## Ca2MnGaO5 in Pnma
r²SCAN+U results
remark: may be too low, without LO-TO splitting
phonon cutoff frequency: 705 1/cm

## PdF5 in No. 15
r²SCAN+rVV10 results
remark: may be too low, without LO-TO splitting
phonon cutoff frequency: 676 1/cm

## Ca3SbP in No. 62
r²SCAN+rVV10 results
phonon cutoff frequency: 345 1/cm
ωLO,max at Γ: 345 1/cm
mean phonon frequency: 162 1/cm
Debye characteristic temperature from the first moment of the phonon spectrum: 311 K
max. phononic bandgap width: 0 1/cm
zero-point vibrational energy: 30.2 meV atom⁻¹

## SrZnCr2O8 in No. 148
r²SCAN results
phonon cutoff frequency: 993 1/cm
ωLO,max at Γ: 991 1/cm
mean phonon frequency: 391 1/cm
Debye characteristic temperature from the first moment of the phonon spectrum: 750 K
max. phononic bandgap width: 430 1/cm
zero-point vibrational energy: 72.7 meV atom⁻¹

## C8H10CoN4O6S2 in No. 2
r²SCAN+rVV10 results
phonon cutoff frequency: 3524 1/cm
ωLO,max at Γ: 3524 1/cm
mean phonon frequency: 993 1/cm
Debye characteristic temperature from the first moment of the phonon spectrum: 1906 K
max. phononic bandgap width: 1259 1/cm
zero-point vibrational energy: 184.8 meV atom⁻¹

## CuAu-ordered InGaP2 in No. 115
r²SCAN results
phonon cutoff frequency: 371 1/cm
ωLO,max at Γ: 368 1/cm
mean phonon frequency: 226 1/cm
Debye characteristic temperature from the first moment of the phonon spectrum: 433 K
max. phononic bandgap width: 90 1/cm
zero-point vibrational energy: 42.0 meV atom⁻¹
experiment: Ga0.5In0.5P (R3m): zone-centre LO phonon = 360 cm⁻¹ (film, InP-like LO mode, spontaneously ordered alloy, approximate, Raman scattering)

## MgNiGe in No. 62
r²SCAN results
phonon cutoff frequency: 305 1/cm
mean phonon frequency: 187 1/cm
Debye characteristic temperature from the first moment of the phonon spectrum: 358 K
max. phononic bandgap width: 0 1/cm
zero-point vibrational energy: 34.7 meV atom⁻¹
specific heat cv at 298 K: 0.446 J/g·K

## MgNb2S4 in Pnnm
r²SCAN results
phonon cutoff frequency: 437 1/cm
ωLO,max at Γ: 437 1/cm
mean phonon frequency: 269 1/cm
Debye characteristic temperature from the first moment of the phonon spectrum: 515 K
max. phononic bandgap width: 0 1/cm
zero-point vibrational energy: 49.9 meV atom⁻¹

## CaFe2PN in No. 63
r²SCAN results
remark: may be too low, without LO-TO splitting
phonon cutoff frequency: 773 1/cm

## YGaIrO6 in No. 163
r²SCAN results
phonon cutoff frequency: 744 1/cm
mean phonon frequency: 366 1/cm
Debye characteristic temperature from the first moment of the phonon spectrum: 703 K
max. phononic bandgap width: 31 1/cm
zero-point vibrational energy: 68.1 meV atom⁻¹
specific heat cv at 298 K: 0.379 J/g·K

## BiInS2 in R3m
r²SCAN+rVV10 results
phonon cutoff frequency: 251 1/cm
ωLO,max at Γ: 249 1/cm
mean phonon frequency: 122 1/cm
Debye characteristic temperature from the first moment of the phonon spectrum: 235 K
zero-point vibrational energy: 22.8 meV atom⁻¹

## NdY3S6 in No. 11
r²SCAN results
phonon cutoff frequency: 364 1/cm
ωLO,max at Γ: 364 1/cm
mean phonon frequency: 193 1/cm
Debye characteristic temperature from the first moment of the phonon spectrum: 370 K
max. phononic bandgap width: 0 1/cm
zero-point vibrational energy: 35.9 meV atom⁻¹

## SrGa4S7 in No. 31
r²SCAN results
phonon cutoff frequency: 424 1/cm
ωLO,max at Γ: 424 1/cm
mean phonon frequency: 215 1/cm
Debye characteristic temperature from the first moment of the phonon spectrum: 413 K
max. phononic bandgap width: 33 1/cm
zero-point vibrational energy: 40.1 meV atom⁻¹

## CuTaO3 in C2/m
r²SCAN results
phonon cutoff frequency: 977 1/cm
ωLO,max at Γ: 955 1/cm
mean phonon frequency: 343 1/cm
Debye characteristic temperature from the first moment of the phonon spectrum: 657 K
max. phononic bandgap width: 84 1/cm
zero-point vibrational energy: 63.7 meV atom⁻¹

## LaRu2Ge2 in No. 139
r²SCAN results
phonon cutoff frequency: 284 1/cm
mean phonon frequency: 170 1/cm
Debye characteristic temperature from the first moment of the phonon spectrum: 327 K
max. phononic bandgap width: 13 1/cm
zero-point vibrational energy: 31.7 meV atom⁻¹
specific heat cv at 298 K: 0.240 J/g·K

## CaLa2Te4 in No. 122
r²SCAN+rVV10 results
phonon cutoff frequency: 190 1/cm
ωLO,max at Γ: 190 1/cm
mean phonon frequency: 102 1/cm
Debye characteristic temperature from the first moment of the phonon spectrum: 195 K
max. phononic bandgap width: 0 1/cm
zero-point vibrational energy: 18.9 meV atom⁻¹